cubic nickel disulfide was studied in DFT (r2SCAN), where its average Ni vibrational frequency ωav equals 170 cm⁻¹ and its average S vibrational frequency ωav equals 288 cm⁻¹.
Within r2SCAN+rVV10, indium monotelluride [No. 160] is found to have an average In vibrational frequency ωav of 112 cm⁻¹ and an average Te vibrational frequency ωav of 102 cm⁻¹.
thallium gallium telluride [No. 140] was studied in r2SCAN+rVV10, where its average Tl vibrational frequency ωav equals 38 cm⁻¹, its average Ga vibrational frequency ωav equals 156 cm⁻¹ and its average Te vibrational frequency ωav equals 96 cm⁻¹.
Within DFT (r2SCAN), CuAu-ordered Ga0.5Al0.5As is found to have an average Ga vibrational frequency ωav of 174 cm⁻¹, an average Al vibrational frequency ωav of 306 cm⁻¹ and an average As vibrational frequency ωav of 182 cm⁻¹.
double perovskite Sr2DyRuO6 was studied in DFT (r2SCAN), where its average Sr vibrational frequency ωav equals 126 cm⁻¹, its average Dy vibrational frequency ωav equals 150 cm⁻¹, its average Ru vibrational frequency ωav equals 271 cm⁻¹ and its average O vibrational frequency ωav equals 393 cm⁻¹.
ZnV2Te2O10 [No. 2] was studied in DFT (r2SCAN), where its average Zn vibrational frequency ωav equals 155 cm⁻¹, its average V vibrational frequency ωav equals 362 cm⁻¹, its average Te vibrational frequency ωav equals 177 cm⁻¹ and its average O vibrational frequency ωav equals 440 cm⁻¹.
sodium germanate [No. 36] was studied in DFT (r2SCAN), where its average Na vibrational frequency ωav equals 206 cm⁻¹, its average Ge vibrational frequency ωav equals 293 cm⁻¹ and its average O vibrational frequency ωav equals 441 cm⁻¹.
EuBi2O4Cl [No. 123] was studied in DFT (r2SCAN), where its average Eu vibrational frequency ωav equals 140 cm⁻¹, its average Bi vibrational frequency ωav equals 112 cm⁻¹, its average O vibrational frequency ωav equals 385 cm⁻¹ and its average Cl vibrational frequency ωav equals 115 cm⁻¹.
Within r2SCAN+U, InWO2 [No. 12] is found to have an average In vibrational frequency ωav of 94 cm⁻¹, an average W vibrational frequency ωav of 148 cm⁻¹ and an average O vibrational frequency ωav of 413 cm⁻¹.
ZrPtSi [Pnma] was studied in DFT (r2SCAN), where its average Zr vibrational frequency ωav equals 180 cm⁻¹, its average Pt vibrational frequency ωav equals 112 cm⁻¹ and its average Si vibrational frequency ωav equals 333 cm⁻¹.
CsKC4N6 [No. 15] was studied in DFT (r2SCAN), where its average Cs vibrational frequency ωav equals 53 cm⁻¹, its average K vibrational frequency ωav equals 111 cm⁻¹, its average C vibrational frequency ωav equals 829 cm⁻¹ and its average N vibrational frequency ωav equals 550 cm⁻¹.
Within r2SCAN+U, monazite-type cerium arsenate is found to have an average Ce vibrational frequency ωav of 125 cm⁻¹, an average As vibrational frequency ωav of 333 cm⁻¹ and an average O vibrational frequency ωav of 442 cm⁻¹.
olivine-type Mg2GeSe4 was studied in DFT (r2SCAN), where its average Mg vibrational frequency ωav equals 205 cm⁻¹, its average Ge vibrational frequency ωav equals 205 cm⁻¹ and its average Se vibrational frequency ωav equals 141 cm⁻¹.
Within r2SCAN+U, Sr2BiNiO6 [No. 87] is found to have an average phonon frequency of 285 cm⁻¹, a Debye temperature from the mean phonon frequency of 547 K, a largest phonon DOS gap of 40 cm⁻¹, a zero-point vibrational energy (ZPVE) of 53.0 meV/atom and a cV(298 K) of 0.386 J/g·K.
Within DFT (r2SCAN), langasite-type CNGS is found to have an average Ca vibrational frequency ωav of 188 cm⁻¹, an average Ga vibrational frequency ωav of 247 cm⁻¹, an average Nb vibrational frequency ωav of 249 cm⁻¹, an average Si vibrational frequency ωav of 586 cm⁻¹ and an average O vibrational frequency ωav of 474 cm⁻¹.
lithium orthotitanate [No. 63] was studied in DFT (r2SCAN), where its average Li vibrational frequency ωav equals 433 cm⁻¹, its average Ti vibrational frequency ωav equals 377 cm⁻¹ and its average O vibrational frequency ωav equals 422 cm⁻¹.
Within DFT (r2SCAN), NiGe3P4 [No. 121] is found to have an average Ni vibrational frequency ωav of 213 cm⁻¹, an average Ge vibrational frequency ωav of 189 cm⁻¹ and an average P vibrational frequency ωav of 319 cm⁻¹.
MgBe2S3 [Cc] was studied in DFT (r2SCAN), where its average Mg vibrational frequency ωav equals 278 cm⁻¹, its average Be vibrational frequency ωav equals 471 cm⁻¹ and its average S vibrational frequency ωav equals 274 cm⁻¹.
SrHgO2 [R-3m] was studied in DFT (r2SCAN), where its average Sr vibrational frequency ωav equals 140 cm⁻¹, its average Hg vibrational frequency ωav equals 90 cm⁻¹ and its average O vibrational frequency ωav equals 380 cm⁻¹.
CaLa2VO6 [P21/c] was studied in r2SCAN+U, where its average Ca vibrational frequency ωav equals 271 cm⁻¹, its average La vibrational frequency ωav equals 125 cm⁻¹, its average V vibrational frequency ωav equals 305 cm⁻¹ and its average O vibrational frequency ωav equals 375 cm⁻¹.
Within DFT (r2SCAN), LiLa4CuO8 [No. 65] is found to have an average Li vibrational frequency ωav of 415 cm⁻¹, an average La vibrational frequency ωav of 133 cm⁻¹, an average Cu vibrational frequency ωav of 309 cm⁻¹ and an average O vibrational frequency ωav of 350 cm⁻¹.
Within DFT (r2SCAN), NaCa3RuO6 [No. 167] is found to have an average Na vibrational frequency ωav of 252 cm⁻¹, an average Ca vibrational frequency ωav of 210 cm⁻¹, an average Ru vibrational frequency ωav of 268 cm⁻¹ and an average O vibrational frequency ωav of 398 cm⁻¹.
Within r2SCAN+rVV10, rock-salt lanthanum antimonide is found to have an average La vibrational frequency ωav of 103 cm⁻¹ and an average Sb vibrational frequency ωav of 106 cm⁻¹.
C14H14MnN2O5S2 [No. 15] was studied in r2SCAN+rVV10, where its average N vibrational frequency ωav equals 707 cm⁻¹, its average H vibrational frequency ωav equals 1666 cm⁻¹, its average Mn vibrational frequency ωav equals 178 cm⁻¹, its average C vibrational frequency ωav equals 852 cm⁻¹, its average O vibrational frequency ωav equals 455 cm⁻¹ and its average S vibrational frequency ωav equals 312 cm⁻¹.
CuPt3O8 [No. 166] was studied in r2SCAN+rVV10, where its average Cu vibrational frequency ωav equals 227 cm⁻¹, its average Pt vibrational frequency ωav equals 202 cm⁻¹ and its average O vibrational frequency ωav equals 499 cm⁻¹.
Within r2SCAN+U, MnTiO3 [R3c] is found to have an average Mn vibrational frequency ωav of 189 cm⁻¹, an average Ti vibrational frequency ωav of 316 cm⁻¹ and an average O vibrational frequency ωav of 418 cm⁻¹.
Within r2SCAN+rVV10, Cs6K3GaSb4 [No. 194] is found to have an average Cs vibrational frequency ωav of 50 cm⁻¹, an average K vibrational frequency ωav of 104 cm⁻¹, an average Ga vibrational frequency ωav of 138 cm⁻¹ and an average Sb vibrational frequency ωav of 78 cm⁻¹.
CaSO4 [P6222] was studied in DFT (r2SCAN), where its average Ca vibrational frequency ωav equals 205 cm⁻¹, its average S vibrational frequency ωav equals 693 cm⁻¹ and its average O vibrational frequency ωav equals 508 cm⁻¹.
Within DFT (r2SCAN), SrAgF5 [No. 15] is found to have an average Ag vibrational frequency ωav of 204 cm⁻¹, an average Sr vibrational frequency ωav of 137 cm⁻¹ and an average F vibrational frequency ωav of 242 cm⁻¹.
Within r2SCAN+rVV10, AgInTeSe [No. 160] is found to have an average phonon frequency of 107 cm⁻¹, a Debye temperature from the mean phonon frequency of 204 K, a largest phonon DOS gap of 12 cm⁻¹, a zero-point vibrational energy (ZPVE) of 19.8 meV/atom and a cV(298 K) of 0.226 J/g·K.
copper germanate [No. 14] was studied in DFT (r2SCAN), where its average Cu vibrational frequency ωav equals 208 cm⁻¹, its average Ge vibrational frequency ωav equals 284 cm⁻¹ and its average O vibrational frequency ωav equals 488 cm⁻¹.
SrFeP2O7 [No. 14] was studied in r2SCAN+U, where its average Sr vibrational frequency ωav equals 129 cm⁻¹, its average Fe vibrational frequency ωav equals 199 cm⁻¹, its average P vibrational frequency ωav equals 642 cm⁻¹ and its average O vibrational frequency ωav equals 514 cm⁻¹.